DFT results

Formula, Symmetry, Method, Result
Y5Co19, "R-3m, no. 166", DFT (r2SCAN), saturation magnetization 0.98 T
Ba10Ag4Au, "R-3m, no. 166", DFT (r2SCAN), saturation magnetization 0.014 T
Ba3Zn, "Pnma, no. 62", DFT (r2SCAN), saturation magnetization 0.015 T; electron spin polarisation at ε_F -12 %
La2CoRhO6, "P21/c, no. 14", r2SCAN+U, saturation magnetization 0.38 T
Y8Ge5S, I-4, DFT (r2SCAN), saturation magnetization 0.067 T; electron spin polarisation at ε_F 72 %
CdRuF6, "R-3, no. 148", DFT (r2SCAN), saturation magnetization 0.21 T
NiRhO4, "P2/m, no. 10", r2SCAN+U, saturation magnetization 0.053 T; electron spin polarisation at ε_F 8 %
Eu5Si3, "I4/mcm, no. 140", DFT (r2SCAN), saturation magnetization 1.82 T; electron spin polarisation at ε_F 86 %
Ti2CrAg, "P4/mmm, no. 123", DFT (r2SCAN), saturation magnetization 0.17 T; electron spin polarisation at ε_F -19 %
AmIBr, "Pnma, no. 62", r2SCAN+rVV10, saturation magnetization 0.87 T
Ag2Pt2O7, "Fd-3m, no. 227", DFT (r2SCAN), saturation magnetization 0.093 T; electron spin polarisation at ε_F -68 %
SrEu2UO6, P21/c, DFT (r2SCAN), saturation magnetization 1.03 T; electron spin polarisation at ε_F 100 %
Y2Sc, "R3m, no. 160", DFT (r2SCAN), saturation magnetization 0.008 T; electron spin polarisation at ε_F -21 %
NaLiCr2Se4, Imma, DFT (r2SCAN), saturation magnetization 0.45 T
Rh2CoAl, "Fm-3m, no. 225", DFT (r2SCAN), saturation magnetization 0.67 T
K4Ac3PuTe8, R-3m, r2SCAN+rVV10, saturation magnetization 0.092 T
W3Mo2Cr, Cmmm, DFT (r2SCAN), saturation magnetization 0.023 T; electron spin polarisation at ε_F -1 %
LiPa2PuS4, "P2/m, no. 10", DFT (r2SCAN), saturation magnetization 0.21 T; electron spin polarisation at ε_F 70 %
Rb3La3US8, "R-3m, no. 166", r2SCAN+rVV10, saturation magnetization 0.049 T
Ba2CeYO6, "P21/c, no. 14", DFT (r2SCAN), saturation magnetization 0.069 T; electron spin polarisation at ε_F -100 %
CaNpTiO6, P-31c, r2SCAN+U, saturation magnetization 0.095 T
MgPtNbO6, "P42nm, no. 102", DFT (r2SCAN), saturation magnetization 0.12 T; electron spin polarisation at ε_F -82 %
Eu3B8O16, "P-1, no. 2", DFT (r2SCAN), saturation magnetization 0.88 T; electron spin polarisation at ε_F 100 %
Ni5CoSe8, F-43m, DFT (r2SCAN), saturation magnetization 0.011 T; electron spin polarisation at ε_F -54 %
Cu6FeO8, Fm-3m, r2SCAN+U, saturation magnetization 0.25 T
CeP2, "P21/c, no. 14", DFT (r2SCAN), saturation magnetization 0.17 T; electron spin polarisation at ε_F 79 %
NiRh4AuGa2, P4/mmm, DFT (r2SCAN), saturation magnetization 0.30 T; electron spin polarisation at ε_F -63 %
Sc5Si3, "I4/mcm, no. 140", DFT (r2SCAN), saturation magnetization 0.083 T; electron spin polarisation at ε_F 60 %
AgMnAtO6, "P312, no. 149", DFT (r2SCAN), saturation magnetization 0.30 T; electron spin polarisation at ε_F -16 %
Sr14Al8Bi3, "R-3, no. 148", DFT (r2SCAN), saturation magnetization 0.007 T; electron spin polarisation at ε_F 16 %
Co4NiPt3, "Immm, no. 71", DFT (r2SCAN), saturation magnetization 1.12 T; electron spin polarisation at ε_F -70 %
Sr2EuI6, "C2/m, no. 12", r2SCAN+rVV10, saturation magnetization 0.20 T